Computed values

As2BaO8Zr (C2/m) / r2SCAN / cell volume V (Z = 2) 384.9 Å³
Mo3TaW (I4mm) / SevenNet-0 (machine-learned potential) / volume of the unit cell (10 atoms) 164.3 Å³
CoIn2Sn (Cmcm) / r2SCAN / cell volume V (16 atoms) 350.4 Å³
Na2O12Sn2W3 (I213) / r2SCAN / conventional cell volume (Z = 4) 1379 Å³
Al2Te4Zn (I-4) / r2SCAN / volume of the conventional unit cell 432.6 Å³ / number of formula units Z 2
FeSc4Te (C2/c) / r2SCAN / unit cell volume 527.8 Å³ / number of atoms in the cell 24 / volume per atom 21.99 Å³
L12 NbZn3 / SevenNet-0 (machine-learned potential) / unit cell volume (Z = 1) 61.50 Å³ / volume per atom 15.38 Å³
NiScO3 (Cmcm) / r²SCAN+U / unit-cell volume (20 atoms) 213.8 Å³
ClF6Na3Sn2 (R-3c) / PBE / volume of the unit cell (hexagonal axes, 72 atoms) 1326 Å³
TlPaF6 (Fm-3m) / r2SCAN / unit-cell volume (Z = 4) 936.3 Å³
Ta4CoP (P4/mcc) / PET-OMat-S (machine-learned potential) / unit cell volume 187.7 Å³ / number of atoms in the cell 12
NbRuSi (I4mm) / r2SCAN / cell volume 86.25 Å³ / number of formula units Z 2
Cd4Hg2SSeTe4 (C222) / SG4 / unit-cell volume (24 atoms) 758.1 Å³
AgGaTe2 (I-42d) / SCAN / unit cell volume 482.6 Å³ / number of atoms in the cell 16
Al3In2GaN2As4 (Cm) / PBEsol / unit-cell volume (24 atoms) 471.5 Å³
B16Ga4Hf2Mg2Sc5 (P-6m2) / r2SCAN / unit cell volume (29 atoms) 331.8 Å³ / volume per atom 11.44 Å³
Mg2LaPt2 (I4/mmm) / r2SCAN / unit cell volume 211.3 Å³ / number of atoms in the cell 10
Ni2Si2Zr (Fmmm) / HISS / cell volume V (20 atoms) 266.9 Å³
GaAlAsSb (P3m1) / PBE+D3 / unit-cell volume (4 atoms) 105.9 Å³
CdCs6Hg4 (P63mc) / r²SCAN+rVV10 / volume of the unit cell 1120 Å³ / number of atoms in the cell 22
Fe6GeZn (P2/m) / PBE / unit cell volume 98.24 Å³ / number of atoms in the cell 8
K2Na2HfTe4 (C222) / HISS / unit cell volume (Z = 2) 779.6 Å³
AuMg6Pt (P-6m2) / PET-MAD-S 1.6 (machine-learned potential) / unit cell volume (8 atoms) 146.2 Å³
Rb4OSe (Fddd) / r²SCAN+rVV10 / cell volume 1615 Å³ / number of formula units Z 8